{"compound": "Mg3Nb6O11", "space_group": "No. 164", "system": "ion: Cu, by: interstitial, directions: 1", "method": "r²SCAN (on a learned potential's structures, which DFT didn't relax again where its forces were small, with any size correction from that potential's own relaxations)", "lowest energy barrier for long-range migration of interstitial Cu [eV]": 1.252}